1. Pd4Pt5Ge4 [I4/m]: r²SCAN E_above_hull 94 meV/atom, cohesive energy 5.01 eV atom⁻¹, density of states at the Fermi level 0.37 per eV per atom, Sommerfeld constant without mass enhancement 11.4 mJ/(mol K²), mass per unit volume 14.28 g/cm3, formation energy E_f calculated with spin–orbit coupling (SOC) -0.339 eV atom⁻¹
2. CuNb2S4 [P3m1]: r²SCAN+rVV10 E_above_hull 33 meV/atom, cohesive energy 5.39 eV atom⁻¹, density of states at the Fermi level 0.36 per eV per atom, Sommerfeld constant without mass enhancement 5.88 mJ/(mol K²), mass per unit volume 5.05 g/cm3
3. Sc2Ni2Rh4C [I4/mmm]: r²SCAN E_above_hull 0.0 meV/atom, cohesive energy 5.82 eV atom⁻¹, density of states at the Fermi level 0.52 per eV per atom, Sommerfeld constant without mass enhancement 11.07 mJ/(mol K²), mass per unit volume 8.84 g/cm3
4. MgHfRhGa [F-43m]: r²SCAN E_above_hull 116 meV/atom, cohesive energy 4.65 eV atom⁻¹, density of states at the Fermi level 0.51 per eV per atom, Sommerfeld constant without mass enhancement 4.84 mJ/(mol K²), mass per unit volume 9.33 g/cm3, formation energy E_f calculated with spin–orbit coupling (SOC) -0.560 eV atom⁻¹
5. Y6SiSe3S2 [C2/m]: r²SCAN E_above_hull 0.0 meV/atom, cohesive energy 5.56 eV atom⁻¹, density of states at the Fermi level 0.35 per eV per atom, Sommerfeld constant without mass enhancement 10.0 mJ/(mol K²), mass per unit volume 5.12 g/cm3
6. YMn4Se8 [R-3m]: r²SCAN E_above_hull 62 meV/atom, cohesive energy 3.83 eV atom⁻¹, density of states at the Fermi level 0.36 per eV per atom, Sommerfeld constant without mass enhancement 10.9 mJ/(mol K²), mass per unit volume 4.93 g/cm3
7. CaLa3Y3Se8 [R-3m]: r²SCAN+rVV10 E_above_hull 19 meV/atom, cohesive energy 5.53 eV atom⁻¹, density of states at the Fermi level 0.27 per eV per atom, Sommerfeld constant without mass enhancement 9.4 mJ/(mol K²), mass per unit volume 5.51 g/cm3
8. Sc3MnRu4 [P4/mmm]: r²SCAN E_above_hull 28 meV/atom, cohesive energy 5.49 eV atom⁻¹, density of states at the Fermi level 0.59 per eV per atom, Sommerfeld constant without mass enhancement 11.04 mJ/(mol K²), mass per unit volume 7.93 g/cm3
9. HoZn5 [P63/mmc]: r²SCAN E_above_hull 13 meV/atom, density of states at the Fermi level 0.25 per eV per atom, Sommerfeld constant without mass enhancement 3.48 mJ/(mol K²), mass per unit volume 8.27 g/cm3
10. MnPd5Pt6 [Immm]: r²SCAN E_above_hull 16 meV/atom, cohesive energy 5.00 eV atom⁻¹, density of states at the Fermi level 1.44 per eV per atom, Sommerfeld constant without mass enhancement 40.6 mJ/(mol K²), mass per unit volume 16.18 g/cm3, formation energy E_f calculated with spin–orbit coupling (SOC) -0.182 eV atom⁻¹
11. Ti8IrSn2 [Immm]: r²SCAN E_above_hull 95 meV/atom, cohesive energy 5.02 eV atom⁻¹, density of states at the Fermi level 0.82 per eV per atom, Sommerfeld constant without mass enhancement 21.3 mJ/(mol K²), mass per unit volume 6.88 g/cm3, formation energy E_f calculated with spin–orbit coupling (SOC) -0.370 eV atom⁻¹
12. Ag3S2Br2 [C2/m]: r²SCAN E_above_hull 1 meV/atom, cohesive energy 2.75 eV atom⁻¹, density of states at the Fermi level 0.31 per eV per atom, Sommerfeld constant without mass enhancement 5.18 mJ/(mol K²), mass per unit volume 5.69 g/cm3
13. FeAlSb6 [C2/m]: r²SCAN+rVV10 E_above_hull 116 meV/atom, cohesive energy 3.14 eV atom⁻¹, density of states at the Fermi level 0.33 per eV per atom, Sommerfeld constant without mass enhancement 6.32 mJ/(mol K²), mass per unit volume 6.49 g/cm3, formation energy E_f calculated with spin–orbit coupling (SOC) 0.046 eV atom⁻¹
14. Ce4N2S3 [C2/m]: r²SCAN E_above_hull 0.0 meV/atom, cohesive energy 5.98 eV atom⁻¹, density of states at the Fermi level 0.65 per eV per atom, Sommerfeld constant without mass enhancement 13.86 mJ/(mol K²), mass per unit volume 5.31 g/cm3
15. Y5PtGa2 [Pbam]: r²SCAN E_above_hull 50 meV/atom, cohesive energy 4.73 eV atom⁻¹, density of states at the Fermi level 0.64 per eV per atom, Sommerfeld constant without mass enhancement 12.00 mJ/(mol K²), mass per unit volume 6.30 g/cm3, formation energy E_f calculated with spin–orbit coupling (SOC) -0.731 eV atom⁻¹
16. La2YRh4Ga3 [P-4m2]: r²SCAN E_above_hull 41 meV/atom, cohesive energy 5.08 eV atom⁻¹, density of states at the Fermi level 0.64 per eV per atom, Sommerfeld constant without mass enhancement 15.2 mJ/(mol K²), mass per unit volume 8.13 g/cm3
17. Gd2Pd2Pb [P4/mbm]: r²SCAN E_above_hull 0.0 meV/atom, cohesive energy 4.66 eV atom⁻¹, density of states at the Fermi level 0.50 per eV per atom, Sommerfeld constant without mass enhancement 5.90 mJ/(mol K²), mass per unit volume 10.66 g/cm3, formation energy E_f calculated with spin–orbit coupling (SOC) -0.850 eV atom⁻¹
18. Mg2ZrRh4Ga [P4/mmm]: r²SCAN E_above_hull 0.0 meV/atom, cohesive energy 5.02 eV atom⁻¹, density of states at the Fermi level 0.23 per eV per atom, Sommerfeld constant without mass enhancement 4.32 mJ/(mol K²), mass per unit volume 8.61 g/cm3
19. CaCu9Sn2 [P4/mbm]: r²SCAN E_above_hull 41 meV/atom, cohesive energy 3.74 eV atom⁻¹, density of states at the Fermi level 0.32 per eV per atom, Sommerfeld constant without mass enhancement 9.1 mJ/(mol K²), mass per unit volume 8.05 g/cm3, formation energy E_f calculated with spin–orbit coupling (SOC) -0.099 eV atom⁻¹
20. CaRu4As12 [Im-3]: r²SCAN E_above_hull 23 meV/atom, cohesive energy 4.08 eV atom⁻¹, density of states at the Fermi level 0.32 per eV per atom, Sommerfeld constant without mass enhancement 12.6 mJ/(mol K²), mass per unit volume 7.18 g/cm3
21. Rh5IrS8 [F-43m]: r²SCAN E_above_hull 85 meV/atom, cohesive energy 4.65 eV atom⁻¹, density of states at the Fermi level 0.41 per eV per atom, Sommerfeld constant without mass enhancement 13.6 mJ/(mol K²), mass per unit volume 6.80 g/cm3, formation energy E_f calculated with spin–orbit coupling (SOC) -0.512 eV atom⁻¹
22. Ta3SiN4 [Pm-3m]: r²SCAN E_above_hull 782 meV/atom, cohesive energy 6.49 eV atom⁻¹, density of states at the Fermi level 0.37 per eV per atom, Sommerfeld constant without mass enhancement 6.88 mJ/(mol K²), mass per unit volume 12.29 g/cm3, formation energy E_f calculated with spin–orbit coupling (SOC) -0.525 eV atom⁻¹
23. EuPb2P2 [R-3m]: r²SCAN+rVV10 E_above_hull 0.0 meV/atom, cohesive energy 3.80 eV atom⁻¹, density of states at the Fermi level 0.08 per eV per atom, Sommerfeld constant without mass enhancement 1.00 mJ/(mol K²), mass per unit volume 7.60 g/cm3, formation energy E_f calculated with spin–orbit coupling (SOC) -0.622 eV atom⁻¹
24. TaNbNiP [P21/m]: r²SCAN E_above_hull 15 meV/atom, cohesive energy 6.40 eV atom⁻¹, density of states at the Fermi level 0.48 per eV per atom, Sommerfeld constant without mass enhancement 4.48 mJ/(mol K²), mass per unit volume 10.52 g/cm3, formation energy E_f calculated with spin–orbit coupling (SOC) -0.791 eV atom⁻¹